Simulation summary

* trigonal BaO6PtRu [P312, no. 149]: r2SCAN meta-GGA elastic shear modulus 32.7 GPa, modulus of elasticity in tension 88.3 GPa, Poisson's ratio ν 0.35, crystal density 6.47 g/cm^3, hydrostatic bulk modulus 88.9 GPa, universal anisotropy index A^U 1.3
* rhombohedral CsSbTeTh [R3m, no. 160]: r2SCAN+rVV10 elastic shear modulus 17 GPa, modulus of elasticity in tension 44 GPa
* BeAl2SiN4 [Pc]: r2SCAN meta-GGA elastic shear modulus 151 GPa, modulus of elasticity in tension 370 GPa
* orthorhombic InPd2Si [Pmmn, no. 59]: r2SCAN meta-GGA elastic shear modulus 37.7 GPa, modulus of elasticity in tension 102 GPa, Poisson's ratio ν 0.36, crystal density 8.46 g/cm^3, hydrostatic bulk modulus 118 GPa, universal anisotropy index A^U 1.9
* rhombohedral C2MgO6Rb2 [R-3m, no. 166]: r2SCAN meta-GGA elastic shear modulus 25.1 GPa, modulus of elasticity in tension 65.4 GPa, Poisson's ratio ν 0.30, crystal density 3.63 g/cm^3, hydrostatic bulk modulus 45.8 GPa, universal anisotropy index A^U 3.2
* tetragonal Ir2SiV [P4/mmm, no. 123]: r2SCAN meta-GGA elastic shear modulus 153 GPa, modulus of elasticity in tension 382 GPa, Poisson's ratio ν 0.25, crystal density 14.3 g/cm^3, hydrostatic bulk modulus 256 GPa, universal anisotropy index A^U 0.29
* tetragonal As2TiZr2 [P4/mbm, no. 127]: r2SCAN meta-GGA elastic shear modulus 73.8 GPa, modulus of elasticity in tension 187 GPa, Poisson's ratio ν 0.27, crystal density 6.88 g/cm^3, hydrostatic bulk modulus 134 GPa, universal anisotropy index A^U 0.19
* rhombohedral O3RbSc10 [R3m, no. 160]: r2SCAN meta-GGA elastic shear modulus 47 GPa, modulus of elasticity in tension 116 GPa
* hexagonal LaLi3Pt2 [P6/mmm, no. 191]: r2SCAN meta-GGA elastic shear modulus 24 GPa, modulus of elasticity in tension 65 GPa
* cubic AgCu4Tb [F-43m, no. 216]: r2SCAN meta-GGA elastic shear modulus 42.2 GPa, modulus of elasticity in tension 113 GPa, Poisson's ratio ν 0.34, crystal density 9.74 g/cm^3, hydrostatic bulk modulus 121 GPa, universal anisotropy index A^U 0.02
* hexagonal Cu2Ga3La [P6/mmm, no. 191]: r2SCAN meta-GGA elastic shear modulus 52.7 GPa, modulus of elasticity in tension 134 GPa, Poisson's ratio ν 0.27, crystal density 7.61 g/cm^3, hydrostatic bulk modulus 96.5 GPa, universal anisotropy index A^U 0.21
* BaCa(CO3)2 [P21/m]: r2SCAN meta-GGA elastic shear modulus 30 GPa, modulus of elasticity in tension 77 GPa
* monoclinic Au5Ba8 [C2/m, no. 12]: r2SCAN meta-GGA elastic shear modulus 8 GPa, modulus of elasticity in tension 21 GPa
* triclinic Ir3La8Pt2 [P-1, no. 2]: r2SCAN meta-GGA elastic shear modulus 10.1 GPa, modulus of elasticity in tension 27.7 GPa, Poisson's ratio ν 0.37, crystal density 8.65 g/cm^3, hydrostatic bulk modulus 20.7 GPa, universal anisotropy index A^U 8.9
* HfTe [P4/nmm]: r2SCAN+rVV10 elastic shear modulus 37 GPa, modulus of elasticity in tension 91 GPa
* MnSe [P63mc]: r2SCAN meta-GGA elastic shear modulus 14.4 GPa, modulus of elasticity in tension 39.6 GPa, Poisson's ratio ν 0.37, crystal density 4.44 g/cm^3, hydrostatic bulk modulus 52.1 GPa, universal anisotropy index A^U 0.15 [expt.: MnSe (cubic, Fm-3m): density = 5.45 g/cm³ (298 K)]